compound	space group	method	remark	result
monoclinic Bi2CoMgO6	P21/c, monoclinic	r2SCAN+U	-	calculated energy gap including spin-orbit interaction 0.00 eV
tetragonal Al2CrCuIr2V2	P-4m2, tetragonal	DFT (r2SCAN)	-	calculated energy gap including spin-orbit interaction 0.00 eV
orthorhombic Pt2SnY	Cmcm, orthorhombic	DFT (r2SCAN)	-	calculated energy gap including spin-orbit interaction 0.00 eV
hexagonal HfLaSn3	P63/mmc, hexagonal	DFT (r2SCAN)	-	calculated energy gap including spin-orbit interaction 0.00 eV
rhombohedral AuBa2Zn	R3m, rhombohedral	r2SCAN+rVV10	-	calculated energy gap including spin-orbit interaction 0.00 eV
tetragonal Hf2PdTi	P4/mmm, tetragonal	DFT (r2SCAN)	-	calculated energy gap including spin-orbit interaction 0.00 eV
Cs4NdAc3S8	R-3m	hybrid DFT (HSE06)	4f levels left out	calculated energy gap including spin-orbit interaction 3.30 eV
triclinic Ag8Hf3O32P8Zr	P-1, triclinic	r2SCANh	-	calculated energy gap including spin-orbit interaction 4.29 eV; ρ_calc 5.08 g/cm^3; energy above the convex hull of competing phases 46 meV per atom